First-principles data

Lu2(CN2)3 (lutetium carbodiimide) in #155, wavelength: 1064 | crystal optics for second-harmonic generation (r²SCAN+rVV10's bands, shifted to HSE06's gap) | SHG walk-off angle (best PM direction, 1064 nm fundamental) 6.4 degrees | birefringence at 1064 nm 0.535 | short-wavelength phase-matching limit of the SHG output 257 nm